{"formula": "CuNaTe", "sg": "P4/nmm, tetragonal", "xc": "r2SCAN+rVV10", "conventional cell volume [Å³]": 132.5, "number of formula units Z": 2}
{"formula": "γ-CuI", "xc": "vdW-DF", "conventional cell volume [Å³]": 250.8, "number of atoms in the cell": 8}
{"formula": "InBiSb₂Te₆", "sg": "Cm, monoclinic", "xc": "PBE+D3(BJ)", "conventional cell volume (20 atoms) [Å³]": 634.5}
{"formula": "RuNb₅Ge₂", "sg": "P-4m2, tetragonal", "xc": "HSE06", "conventional cell volume [Å³]": 128.9, "number of atoms in the cell": 8}
{"formula": "AlAg", "sg": "P-6m2, hexagonal", "xc": "LDA", "conventional cell volume [Å³]": 31.51, "number of atoms in the cell": 2}
{"formula": "Pt₂Li₂S₅", "sg": "C2/m, monoclinic", "xc": "r2SCAN+rVV10", "conventional cell volume (36 atoms) [Å³]": 638.6}
{"formula": "SrPt2As", "sg": "I-42d", "xc": "r²SCAN", "conventional cell volume [Å³]": 422.3, "number of atoms in the cell": 16}
{"formula": "wurtzite GaSb", "sg": "P63mc", "xc": "MACE-MPA-0+D3(BJ) (machine-learned potential)", "conventional cell volume (Z = 2) [Å³]": 114.5}